Q: What does G₀W₀@r2SCAN, with spin-orbit coupling where it matters, averaged at 300 K, over all directions give for PoSe2 [P-3m1] (start: r²SCAN, carriers: holes)?
A: The mean hole mass by G0W0 is 0.25 mₑ.

Q: What does G₀W₀@r2SCAN, with spin-orbit coupling where it matters, averaged at 300 K, over all directions give for ScAl7N8 [Cm]?
A: The mean hole mass by G0W0 is 3.22 mₑ.